| Compound | Space group | Theory | Result |
|---|---|---|---|
| LaZn2 | P63/mmc | r2SCAN | shortest Zn–Zn bond length 2.69 Å; shortest La–Zn bond length 3.15 Å |
| C14H18F4I2N2S2 | P-1 | r2SCAN+rVV10 | shortest H–N bond length 1.02 Å; shortest C–H bond length 1.09 Å; shortest C–F bond length 1.34 Å; shortest C–C bond length 1.38 Å; shortest C–S bond length 1.81 Å; shortest C–I bond length 2.12 Å |
| Co2IrAl3 | P4/mmm | r2SCAN | shortest Co–Al bond length 2.47 Å; shortest Ir–Al bond length 2.57 Å |
| FeNi8Si2 | Immm | r2SCAN | shortest Ni–Si bond length 2.30 Å; shortest Fe–Ni bond length 2.40 Å |